Simulation summary

CsTlSnCl4 (space group I4mm) by r2SCAN+rVV10 => electron effective mass 0.40 electron masses
ScIn3S6 (space group R3) by hybrid DFT (HSE06) => complexity factor of the holes in HSE06 3.4, hole mass in HSE06, in the lightest direction 1.22 mₑ, hole mass in HSE06, in the heaviest direction 1.23 mₑ, least vertical distance from the holes' band to the next, near its edge, in HSE06 0.04 eV, assured complexity factor of the holes in HSE06 3.4, assured density-of-states mass of the holes in HSE06 2.75 mₑ